DFT results

| Formula | Space group | Functional | Instantaneous local moment from dynamical mean-field theory [μB] | DMFT persistent local moment [μB] | Calculated paramagnetic-phase band gap from dynamical mean-field theory [eV] |
|---|---|---|---|---|---|
| tetragonal CaNiBN | P4/nmm | r2SCAN+DMFT at 600 K, paramagnetic | 0.780 | 0.01 | 0.0 |
| cubic manganese mononitride | F-43m | PBEsol+DMFT at 600 K, paramagnetic | 3.45 | 3.09 | 0.0 |